bismuth indium sulfide Bi2In4S9 (P-3c1), Vac_{S} defect, on the 12g position, fractional coordinates 0.03, 0.38, 0.92
functional: r2SCAN with HSE06 band edges
(2+/0) transition level above the valence band: 1.27 eV
(2+/0) transition level below the conduction band: 0.68 eV
(0/2-) transition level above the valence band: 1.58 eV
(0/2-) transition level below the conduction band: 0.37 eV

α-alumina (R-3c), F_{O}-Hf_{Al} pair
functional: HSE06 hybrid DFT
remark: some electrons of F_O–Hf_Al(-3) may be the host's own
(2-/3-) triple acceptor level above the valence band: 7.78 eV
(2-/3-) triple acceptor level below the conduction band: 0.32 eV

magnesium orthogermanate (Mg2GeO4) (Fd-3m), N_{O} defect
functional: HSE06 hybrid DFT
(1+/0) donor level above the valence band: 1.63 eV
(1+/0) donor level below the conduction band: 3.59 eV
(0/1-) acceptor level above the valence band: 3.06 eV
(0/1-) acceptor level below the conduction band: 2.16 eV

HfAgCsTe3 (P21/m), Tb dopant on an Ag site
functional: r2SCAN+rVV10 with HSE06 band edges
remark: further charges may be stable; 4f levels left out
(2+/1+) double donor level above the valence band: 0.38 eV
(2+/1+) double donor level below the conduction band: 0.40 eV

strontium silver phosphide SrAgP (P63/mmc), Li_{Sr} defect
functional: HSE06 hybrid DFT
(0/1-) acceptor level above the valence band: 0.00 eV
(0/1-) acceptor level below the conduction band: 0.89 eV

HfSiO4 (I41/amd), interstitial Zn
functional: r2SCAN with HSE06 band edges
remark: further charges may be stable
(2+/0) transition level above the valence band: 5.29 eV
(2+/0) transition level below the conduction band: 1.95 eV

wurtzite beryllium telluride (P63mc), Mg_{Be} defect
functional: HSE06 hybrid DFT
(0/2-) transition level above the valence band: 2.78 eV
(0/2-) transition level below the conduction band: 0.13 eV

barium magnesium phosphide BaMg2P2 (P-3m1), Vac_{Ba} defect
functional: HSE06 hybrid DFT
(1-/2-) double acceptor level above the valence band: 0.44 eV
(1-/2-) double acceptor level below the conduction band: 1.35 eV

BaRh2Si9 (C2/c), Sb on Si's site, site 4e at 0 0.75 0.25
functional: HSE06 hybrid DFT
remark: further charges may be stable
(1+/0) donor level above the valence band: 0.34 eV
(1+/0) donor level below the conduction band: 0.00 eV

barium phosphide BaP10 (Cmc21), Se_{P} defect, 4a position with (x, y, z) = (0, 0.19, 0.58)
functional: r2SCAN with HSE06 band edges
(1+/0) donor level above the valence band: 1.31 eV
(1+/0) donor level below the conduction band: 0.63 eV
(0/1-) acceptor level above the valence band: 1.33 eV
(0/1-) acceptor level below the conduction band: 0.61 eV

m-hafnium oxide, Ba_{Hf}-Mg_{Hf} pair
functional: PBE0
remark: the host may rearrange around Ba_Hf–Mg_Hf(-2)
(2-/4-) transition level above the valence band: 3.03 eV

potassium hexaiodotellurate (K2TeI6) (P21/c), Ba_{K} defect
functional: DD-RSH-CAM
remark: further charges may be stable
(1+/0) donor level above the valence band: 2.10 eV
(1+/0) donor level below the conduction band: 0.60 eV
(0/1-) acceptor level above the valence band: 2.36 eV
(0/1-) acceptor level below the conduction band: 0.33 eV

ordered Ba0.5Sr0.5O (R-3m), Vac_{O} defect
functional: DD-RSH-CAM
remark: further charges may be stable
(2+/1+) double donor level above the valence band: 3.44 eV
(2+/1+) double donor level below the conduction band: 1.94 eV
(1+/0) donor level above the valence band: 4.88 eV
(1+/0) donor level below the conduction band: 0.50 eV

Al1 B1 Ca1 O4 (Ccc2), H_{i} defect
functional: r2SCAN with HSE06 band edges
(1+/1-) transition level above the valence band: 4.38 eV
(1+/1-) transition level below the conduction band: 2.21 eV

Sr2V2O7 (C2/m), V vacancy
functional: HSE06 hybrid DFT
(3-/5-) transition level above the valence band: 4.60 eV
(3-/5-) transition level below the conduction band: 0.29 eV

Sc4SeS5 (C2/m), Zr on Sc's site, site 4i at 0.18 0 0.12
functional: HSE06 hybrid DFT
(1+/0) donor level above the valence band: 0.97 eV
(1+/0) donor level below the conduction band: 0.02 eV